Calculations on Li5ThO5 (C2/m) with HSE06 hybrid DFT yield a computed E_g (direct) of 0.66 eV.

With r2SCAN meta-GGA, we obtain for In4La5Y (P4/mmm, no. 123) a mean atomic volume of 32.3 Å^3/atom.